{"formula": "K1 N1 O1", "sg": "No. 11", "xc": "HSE", "calculated energy gap [eV]": 5.0}
{"formula": "Cu1 Ni1 Si6 Tb1", "sg": "No. 63", "xc": "r²SCAN", "average volume per atom [Å³/atom]": 16}